First-principles data

When bismuth oxide fluoride (BiOF) [#166] is calculated with PET-MAD-S 1.6 (machine-learned potential), the volume of the conventional unit cell (hexagonal axes, 18 atoms) is 276.6 Å³. When FePd$_{7}$ [#139] is calculated with r²SCAN, the volume of the unit cell is 234.6 Å³, the number of atoms in the cell is 16 and the volume per atom is 14.66 Å³. When ordered Ba$_{0.5}$Sr$_{0.5}$TiO$_{3}$ [#225] is calculated with PET-OMat-S (machine-learned potential) (remark: doubtful: the cells may differ in a second way, such as a distortion that only some of them made, so their differences needn't come from the stated change), the cell volume V is 508.2 Å³, the number of atoms in the cell is 40 and the volume per atom is 12.70 Å³. We ran MACE-MPA-0+D3(BJ) (machine-learned potential) on Bi2Sb4Te9 [Cm] and found that its unit cell volume (Z = 2) is 971.1 Å³. We ran r²SCAN on Ta$_{2}$Ni$_{2}$Rh [#127] and found that its cell volume (Z = 2) is 140.1 Å³ and its volume per atom is 14.01 Å³. We ran GGA-PBEsol on LuN [Fm-3m] and found that its unit-cell volume (8 atoms) is 103.9 Å³. We ran r²SCAN on Ti$_{12}$GaAl$_{3}$ [#47] and found that its unit cell volume is 266.6 Å³ and its number of formula units Z is 1. When RbAgCoBr$_{4}$ [#11] is calculated with r2SCAN+U+rVV10, the conventional cell volume (Z = 2) is 418.9 Å³. We ran r²SCAN on HfNb$_{3}$S$_{6}$ [#148] and found that its unit cell volume (hexagonal axes) is 1283 Å³ and its number of formula units Z is 6. When PbCd$_{2}$O$_{4}$ [#55] is calculated with r²SCAN, the cell volume V (14 atoms) is 187.7 Å³. We ran LDA on ZnYGaSn [#47] and found that its cell volume is 78.11 Å³, its number of atoms in the cell is 4 and its volume per atom is 19.53 Å³. We ran PET-MAD-S 1.6 (machine-learned potential) on AlB2-type tantalum diboride [#191] and found that its conventional cell volume is 27.37 Å³ and its number of atoms in the cell is 3. When Ti$_{3}$AuAl$_{2}$ [#123] is calculated with GGA-PBEsol, the unit cell volume is 95.37 Å³, the number of atoms in the cell is 6 and the volume per atom is 15.90 Å³. When W$_{2}$HfTiSi$_{2}$Ge$_{6}$ [#5] is calculated with revTPSS, the unit cell volume is 363.5 Å³ and the number of formula units Z is 2. When calcium titanium oxide (CaTiO$_{3}$) [#160] is calculated with rigid-ion Morse (force field) (remark: doubtful), the unit cell volume (hexagonal axes) is 170.9 Å³, the number of atoms in the cell is 15 and the volume per atom is 11.39 Å³. We ran SevenNet-l3i5 (machine-learned potential) on ScInAl$_{2}$O$_{6}$ [#146] and found that its unit cell volume (hexagonal axes, Z = 3) is 318.1 Å³.